Simulation summary

We ran r2SCAN on Mg2HgCdS4 (I-42m, No. 121) (calculated at 300 K) and found that its median phonon MFP for thermal transport is 17 nm, its median speed of heat-carrying phonons is 2.4 km/s and its median τph (heat carriers) is 7.4 ps.
When Ti3Rh5Pd (P63/mcm, No. 193) is calculated with r2SCAN, the worst-axis ρ0λ is 23.1 ×10⁻¹⁶ Ω m².